When LiCa4As2Te (I4/mcm) is calculated with DFT-PBE, the volumetric mass density is 3.33 g/cc, the energy above the convex hull of competing phases is 125 meV/atom, the atomization energy per atom is 3.26 eV per atom and the density of states at the Fermi energy is 0.08 per eV per atom.

We ran DFT-r2SCAN on orthorhombic Mg2WMo2O8 (Cmc21) and found that its volumetric mass density is 6.42 g/cc, its energy above the convex hull of competing phases is 3 meV/atom and its atomization energy per atom is 5.93 eV per atom.

When tetragonal Ti6Os2Zn (I4/mmm) is calculated with r2SCAN+rVV10, the volumetric mass density is 8.75 g/cc, the energy above the convex hull of competing phases is 40 meV/atom, the atomization energy per atom is 5.78 eV per atom and the density of states at the Fermi energy is 0.81 per eV per atom.

We ran DFT-r2SCAN on tetragonal Ba4Ca2Bi3 (I4/mmm) and found that its volumetric mass density is 5.61 g/cc, its atomization energy per atom is 3.15 eV per atom and its density of states at the Fermi energy is 0.17 per eV per atom.

We ran DFT-r2SCAN on tetragonal NdNi2Sn2 (P4/nmm) and found that its volumetric mass density is 8.40 g/cc, its energy above the convex hull of competing phases is -26 meV/atom and its density of states at the Fermi energy is 0.59 per eV per atom.

We ran DFT-r2SCAN on tetragonal Ba4ZnSn2WO12 (P4/mmm) and found that its volumetric mass density is 7.34 g/cc, its energy above the convex hull of competing phases is 40 meV/atom and its atomization energy per atom is 5.45 eV per atom.

We ran DFT-r2SCAN on hexagonal FrMnF3 (P63/mmc) and found that its volumetric mass density is 5.60 g/cc and its energy above the convex hull of competing phases is 42 meV/atom.

When monoclinic lithium tungstate (C2) is calculated with DFT-r2SCAN, the volumetric mass density is 4.58 g/cc, the energy above the convex hull of competing phases is 39 meV/atom and the atomization energy per atom is 5.59 eV per atom.